r²SCANh run on GaCl2 (#52) finished: formation energy = -1.2 eV/atom [measured: formation enthalpy = -168.2 kcal/mol for Ga2Cl4]